First-principles data

With PET-OMat-S (machine-learned potential), we obtain for NbTiMn4 [F-43m] a lowest zone-center optical phonon frequency (negative if imaginary) of 139.9 cm-1. With r2SCAN meta-GGA, we obtain for La3Zn2Al9 [Immm] a R(450 nm) of 63 %, a R(550 nm) of 62 %, a R(633 nm) of 62 % and a R(650 nm) of 62 %.